Simulation summary

compound & method & remark & result \\
\hline
niobium titanium oxide glass (Nb₀.₅₃Ti₀.₄₇O₂.₂₆₅) & r2SCAN+rVV10 & a learned potential made the glass & harmonic heat capacity (100 K) 0.212 J/(g K); harmonic heat capacity (150 K) 0.332 J/(g K); harmonic heat capacity (200 K) 0.426 J/(g K); harmonic heat capacity (250 K) 0.498 J/(g K); harmonic heat capacity (300 K) 0.551 J/(g K); harmonic heat capacity (400 K) 0.621 J/(g K) \\
tantalum aluminum zirconium oxide glass (Ta₀.₆₅Al₀.₂₇Zr₀.₀₈O₂.₁₉) & r2SCAN+rVV10 & a learned potential made the glass & harmonic heat capacity (100 K) 0.141 J/(g K); harmonic heat capacity (150 K) 0.210 J/(g K); harmonic heat capacity (200 K) 0.265 J/(g K); harmonic heat capacity (250 K) 0.308 J/(g K); harmonic heat capacity (300 K) 0.341 J/(g K); harmonic heat capacity (400 K) 0.385 J/(g K) \\
hafnium tantalum silicon oxide glass (Hf₀.₇Ta₀.₁₆Si₀.₁₄O₂.₀₈) & r2SCAN+rVV10 & a learned potential made the glass & harmonic heat capacity (500 K) 0.351 J/(g K); harmonic heat capacity (600 K) 0.365 J/(g K) \\
zirconium tantalum oxide glass (Zr₀.₇₂Ta₀.₂₈O₂.₁₄) & r2SCAN+rVV10 & a learned potential made the glass & harmonic heat capacity (500 K) 0.463 J/(g K); harmonic heat capacity (600 K) 0.478 J/(g K) \\
zinc aluminum oxide glass (Zn₀.₈Al₀.₂O₁.₁) & r2SCAN+rVV10 & a learned potential made the glass & harmonic heat capacity (100 K) 0.243 J/(g K); harmonic heat capacity (150 K) 0.348 J/(g K); harmonic heat capacity (200 K) 0.430 J/(g K); harmonic heat capacity (250 K) 0.491 J/(g K); harmonic heat capacity (300 K) 0.535 J/(g K); harmonic heat capacity (400 K) 0.593 J/(g K) \\
amorphous Ge11Te71Se18 & r2SCAN+rVV10 & a learned potential made the glass & harmonic heat capacity (500 K) 0.219 J/(g K); harmonic heat capacity (600 K) 0.219 J/(g K) \\
SiAlON glass (24.5 at.% Si, 15.7 at.% Al, 34.7 at.% O and 25.1 at.% N) & r2SCAN+rVV10 & a learned potential made the glass & harmonic heat capacity (500 K) 0.980 J/(g K); harmonic heat capacity (600 K) 1.04 J/(g K) \\
amorphous Zr45Hf34Y21 oxynitride with 8% N & r2SCAN+rVV10 & a learned potential made the glass & harmonic heat capacity (100 K) 0.149 J/(g K); harmonic heat capacity (150 K) 0.227 J/(g K); harmonic heat capacity (200 K) 0.287 J/(g K); harmonic heat capacity (250 K) 0.331 J/(g K); harmonic heat capacity (300 K) 0.363 J/(g K); harmonic heat capacity (400 K) 0.402 J/(g K) \\
amorphous Hf60Y34Nb6 oxide & r2SCAN+rVV10 & a learned potential made the glass & harmonic heat capacity (100 K) 0.136 J/(g K); harmonic heat capacity (150 K) 0.202 J/(g K); harmonic heat capacity (200 K) 0.254 J/(g K); harmonic heat capacity (250 K) 0.292 J/(g K); harmonic heat capacity (300 K) 0.319 J/(g K); harmonic heat capacity (400 K) 0.353 J/(g K) \\
Te-In-S-Se glass (12 at.% In, 11 at.% S and 6 at.% Se, balance Te) & r2SCAN+rVV10 & a learned potential made the glass; the alloy has partly unmixed & harmonic heat capacity (500 K) 0.219 J/(g K); harmonic heat capacity (600 K) 0.220 J/(g K) \\
glassy Co-Nb-Al (14 at.% Nb and 5 at.% Al, balance Co) & r²SCAN & a learned potential made the glass & harmonic heat capacity (500 K) 0.390 J/(g K); harmonic heat capacity (600 K) 0.393 J/(g K) \\
amorphous Si10Te50S40 & r2SCAN+rVV10 & a learned potential made the glass & harmonic heat capacity (100 K) 0.206 J/(g K); harmonic heat capacity (150 K) 0.243 J/(g K); harmonic heat capacity (200 K) 0.264 J/(g K); harmonic heat capacity (250 K) 0.278 J/(g K); harmonic heat capacity (300 K) 0.287 J/(g K); harmonic heat capacity (400 K) 0.298 J/(g K) \\
glassy Fe-Co-B-Cr (31 at.% Co, 20 at.% B and 10 at.% Cr, balance Fe) & r²SCAN & a learned potential made the glass & harmonic heat capacity (100 K) 0.232 J/(g K); harmonic heat capacity (150 K) 0.331 J/(g K); harmonic heat capacity (200 K) 0.390 J/(g K); harmonic heat capacity (250 K) 0.427 J/(g K); harmonic heat capacity (300 K) 0.452 J/(g K); harmonic heat capacity (400 K) 0.480 J/(g K) \\
amorphous Ge34Si31Se35 & r2SCAN+rVV10 & a learned potential made the glass & harmonic heat capacity (500 K) 0.392 J/(g K); harmonic heat capacity (600 K) 0.397 J/(g K) \\
amorphous W52Ta26Si15P7 & r²SCAN & a learned potential made the glass & harmonic heat capacity (100 K) 0.104 J/(g K); harmonic heat capacity (150 K) 0.129 J/(g K); harmonic heat capacity (200 K) 0.142 J/(g K); harmonic heat capacity (250 K) 0.150 J/(g K); harmonic heat capacity (300 K) 0.155 J/(g K); harmonic heat capacity (400 K) 0.160 J/(g K) \\
amorphous Si75H20C5 at 2.280 g/cm³ & r2SCAN+rVV10 & a learned potential made the glass; the alloy has partly unmixed & harmonic heat capacity (500 K) 0.938 J/(g K); harmonic heat capacity (600 K) 0.975 J/(g K) \\